* monoclinic CsTaVO5 (C2/m): DFT-r2SCAN magnetic moment per formula unit 0.00 μB
* orthorhombic FeCoPt2Ni4 (C222): DFT-HSE06 (remark: another spin order may be lower) magnetic moment per formula unit 9.95 μB
* orthorhombic NaTh2N3 (Immm): r2SCAN+rVV10 magnetic moment per formula unit 0.00 μB
* tetragonal FePt2 (I4/mmm): DFT-r2SCAN magnetic moment per formula unit 3.92 μB
* ScHf2Fe (Cmcm): DFT-r2SCAN magnetic moment per formula unit 0.00 μB
* Co4Fe2PtNi3 (P4mm): DFT-r2SCAN (remark: another spin order may be lower) magnetic moment per formula unit 15.77 μB
* rhombohedral InSbSe3 (R-3): r2SCAN+rVV10 magnetic moment per formula unit 0.00 μB
* FeCo3Pd2 (P3m1): DFT (LDA) (remark: another spin order may be lower) magnetic moment per formula unit 7.95 μB
* rhombohedral VSiCSn (R3m): rev-vdW-DF2 (remark: another spin order may be lower) magnetic moment per formula unit 1.36 μB
* ScHTeS (Cmc21): HSE06+D3 magnetic moment per formula unit 0.00 μB
* CsRbTaVN4 (I-4): r2SCAN+rVV10 magnetic moment per formula unit 0.00 μB
* trigonal NaMnVF6 (P-31c): DFT-PBE magnetic moment per formula unit 3.00 μB